Heusler TmAu2In (Fm-3m) by r2SCAN meta-GGA → volume of the conventional unit cell (16 atoms) 325.4 Å³
CoBi2Te4 (R-3m) by rev-vdW-DF2 → volume of the conventional unit cell (hexagonal axes, 21 atoms) 609.5 Å³
MnFeCo2Ni6 (P21/m) by DFT (PBEsol) → unit cell volume (20 atoms) 213.3 Å³
Na3Sn2ClF6 (R-3c) by optB86b-vdW → cell volume (hexagonal axes) 1224 Å³, number of formula units Z 6
Ir3Pb (Pm-3m) by r2SCAN meta-GGA → conventional cell volume (4 atoms) 65.13 Å³, volume per atom 16.28 Å³
Cu16Cd7GeSi8S32 (Cm) by HSE06 hybrid DFT → unit cell volume (Z = 2) 2499 Å³, volume per atom 19.52 Å³
CdO (Fm-3m) by DFT (PBEsol) → cell volume V 104.3 Å³, number of atoms in the cell 8
As2S (I212121) by r2SCAN meta-GGA → volume of the unit cell 309.8 Å³, number of atoms in the cell 12